Calculated properties

| Compound | Symmetry | System | Theory | Result |
|---|---|---|---|---|
| CrRuCl6 | R3 | - | r²SCAN+U | saturation magnetization 0.00 T; ferromagnetic stabilization energy relative to the lowest competing magnetic order -8 meV per magnetic atom |
| ordered K₀.₇₅Li₁.₂₅S | P4̄3m | - | PBEsol | ΔEf -1.03 eV atom⁻¹ |
| LaPtSn | Cmc2₁ | - | r2SCAN | bulk elastic modulus 89 GPa |
| PbMgGe2Cl14 | P-31c | (0001) surface, against: Si | band alignment in DD-RSH-CAM (as a correction to r²SCAN+rVV10) | barrier for electrons from silicon by DD-RSH-CAM -1.10 eV; barrier for holes from silicon by DD-RSH-CAM 5.04 eV; limiting barrier from silicon by DD-RSH-CAM -1.10 eV |
| Ra₂BaUO₆ | P1 | - | r2SCAN | E_hull (compound itself excluded from the hull) 40 meV per atom |
| Si₂CSn | Fmm2 | +2% uniaxial strain parallel to [001] | rev-vdW-DF2 | volume per atom 19.4 Å3/atom |
| NbVF₆ | P6₃/mmc | - | r²SCAN+U | largest local moment 2.23 μ_B; saturation magnetization 0.00 T; ferromagnetic stabilization energy relative to the lowest competing magnetic order -16 meV per magnetic atom |
| ScTl | Pm3̄m | - | PET-OMAD, quasi-harmonic to first order (on a structure that the potential relaxed and DFT didn't) | mean linear thermal expansivity at 300 K calculated with a machine-learned force field (MLFF) 18.5 10⁻⁶/K; thermodynamic Grüneisen parameter at 300 K computed with a machine-learned interatomic potential 2.07; MLIP-predicted coefficient of thermal expansion αa at 300 K 18.5 10⁻⁶/K; αb (300 K, MLIP) 18.5 10⁻⁶/K; axial thermal expansivity (1/c)(dc/dT) at 300 K from an ML potential 18.5 10⁻⁶/K |